Computed values

According to r²SCAN, AgK2P (space group Cmcm, No. 63) has a magnetic moment of 0.00 μB per formula unit. At the r²SCAN level, Al2Os2Tm3Ho5 (space group F-43m, No. 216) (remark: 4f moments left out) shows a magnetic moment of 0.00 μB/formula unit. At the r²SCAN level, Ni6FeMn (space group P4/mmm, No. 123) shows a total spin moment of 10.93 μB per formula unit. At the r²SCAN+U level, Co2Ra2FrF9 (space group R3m, No. 160) shows a magnetic moment per formula unit of 0.00 μB. According to r²SCAN+rVV10, VMoS4 (space group P-6m2, No. 187) has a total magnetic moment per formula unit of 0.96 μB. At the TASK level, Mn2GeCl6 (space group P-31m, No. 162) (remark: another spin order may be lower) shows a magnetic moment of 10.00 μB/formula unit. According to r²SCAN, BaIrIn4 (space group Pmma) has a net magnetic moment of 0.00 μB per formula unit. According to HSE06+D3, Sn12TeS23 (space group R3, No. 146) has a net moment of 0.00 μB/formula unit. At the r²SCAN level, Mn2CsAsPo (space group I4mm, No. 107) shows a net moment of 0.00 μB/formula unit. At the PBEsol level, Ru3Ca2O8 (space group C2/m, No. 12) (remark: other calculations of this phase find no net moment) shows a net moment of 1.47 μB/formula unit. According to optB86b-vdW, Zr3Te2 (space group I4/mmm) has a magnetic moment of 0.00 μB per formula unit. According to r²SCAN+rVV10, 1T-platinum disulphide has a magnetic moment of 0.00 μB/formula unit. At the r²SCAN level, Al5Co2 (space group P63/mmc, No. 194) shows a total spin moment of 0.00 μB per formula unit. At the optB86b-vdW+U level, MnTiO4 (space group Pmn21, No. 31) (remark: not the ground state) shows a net moment per formula unit of 3.01 μB. According to r²SCAN+rVV10, In4GeSb2Te (space group I-42m, No. 121) has a total spin moment per formula unit of 0.00 μB. At the r²SCAN+rVV10 level, GaVO4 (space group R-3) shows a magnetic moment of 0.00 μB/formula unit.